Formula; Symmetry; Functional; Remark; Total spin moment [μB per formula unit]
hexagonal trilithium nitride; P6/mmm; HSE06 hybrid DFT; -; 0.00
orthorhombic Ga3Ge2; P222_1; r2SCAN meta-GGA; -; 0.00
BaRh2Si2; I4/mmm; r2SCAN meta-GGA; -; 0.00
triclinic Ti2V2O7; P-1; r²SCAN+rVV10; other calculations of this phase find no net moment; 4.00
tetragonal Cr4RbF13; I-4; r2SCAN meta-GGA; another spin order may be lower; 11.99
LiZn2GaO4; I-4; HSE06 hybrid DFT; -; 0.00
rhombohedral Ge3Ir2Te3; R-3; r²SCAN+D4; -; 0.00
tetragonal CuRu9Fe2; P4/mmm; PBEsol+SOC; another spin order may be lower; 0.87
SrSmInS4; Pnma; r²SCAN+rVV10; 4f moments left out; 0.00
tetragonal HgK2O2; I4/mmm; DFT (PBE); -; 0.00
rhombohedral Hf3PaNa4S8; R-3m; r2SCAN meta-GGA; -; 0.00
orthorhombic Al3CoTaTi; Amm2; DFT (PBEsol); another spin order may be lower; 0.67